Calculated properties

vanadium platinum silicide (VPtSi) (F4̄3m) was studied in LDA (remark: another spin order may be lower), where its total magnetization per formula unit equals 0.96 μB.

Within HSE06, intermetallic RhCo₃Ag₂ (P1) (remark: another spin order may be lower) is found to have a total magnetization per formula unit of 7.06 μB.

D022 TaPd3 (I4/mmm) was studied in r²SCAN+rVV10, where its total magnetization per formula unit equals 0.00 μB.

lutetium scandium iridium oxide (Lu₄Sc₂IrO₁₂) (P1) was studied in optB88-vdW (remark: another spin order may be lower), where its total magnetization per formula unit equals 3.00 μB.

tantalum molybdenum telluride (TaMoTe) (P4/nmm) was studied in vdW-DF3-opt2, where its total magnetization per formula unit equals 0.00 μB.

titanium bismuth telluride (Ti₃BiTe) (P2₁/m) was studied in r2SCAN, where its total magnetization per formula unit equals 0.00 μB.

Within r2SCAN, lithium barium aluminum arsenide (LiBaAlAs₂) (Fddd) is found to have a total magnetization per formula unit of 0.00 μB.

Ag₂MgGeS₄ (I4̄2m) was studied in r2SCAN, where its total magnetization per formula unit equals 0.00 μB.

Within r2SCAN, K2MgF4 (I4/mmm) is found to have a total magnetization per formula unit of 0.00 μB.

Within r2SCAN, sodium calcium molybdenum oxide (NaCaMo₂O₆) (Pmc2₁) is found to have a total magnetization per formula unit of 0.00 μB.

Within r2SCAN, aluminum niobium oxide (AlNbO₃) (P6₃/mmc) is found to have a total magnetization per formula unit of 0.00 μB.

Within r2SCAN, intermetallic Ca₃Zn₄Ga₇ (Immm) is found to have a total magnetization per formula unit of 0.00 μB.